| Formula | Space group | Method | Remark | Highest-frequency Γ mode without LO–TO splitting [cm-1] |
|---|---|---|---|---|
| Sc2AlN3 | No. 47 | GGA-PBEsol | without LO-TO splitting | 730 |
| In2Al3As3P2 | No. 44 | PET-MAD-S 1.6 (machine-learned potential) | without LO-TO splitting | 424 |